DFT results

When BClBrI in P2_1/m, #11 (at a pressure of 2 GPa) is calculated with RS-DDH, the calculated bandgap is 5.18 eV.
We ran PBEsol on W2NiPt in Pmm2 (at 2 GPa) and found that its calculated bandgap is 0.00 eV.
When Sn2S2SeTe in P3m1, #156 (uniaxial strain ∥ [1-100]: -0.5%) is calculated with HSE06+D3(BJ), the calculated bandgap is 0.00 eV.
When Au3Zn in Cmmm, #65 is calculated with HSE06, the calculated bandgap is 0.00 eV.
We ran HSE06 on NbV2Au9 in P-3m1, #164 and found that its calculated bandgap is 0.00 eV.
We ran HSE06 on Ba2OI2 in Ibam, #72 and found that its calculated bandgap is 4.02 eV.
When CNGS (Ca3Ga3NbSi2O14) is calculated with GW (G₀W₀@r²SCAN), the calculated bandgap is 6.22 eV.
When CsGaC2S6 in R-3, #148 is calculated with TASK, the calculated bandgap is 1.11 eV.
We ran optB88-vdW on NiAg in Pmma, #51 (moments aligned ferromagnetically) and found that its calculated bandgap is 0.00 eV.
When Mg8Cd7SnTe8Se8 in P1, #1 is calculated with HSEsol, the calculated bandgap is 1.38 eV.
We ran TM on ZrNi2In in Fm-3m, #225 (keeping the TiNi2In lattice) and found that its calculated bandgap is 0.00 eV.
We ran r2SCAN on DyYCu2O2Se2 in P4mm (remark: 4f levels left out) and found that its calculated bandgap is 1.75 eV.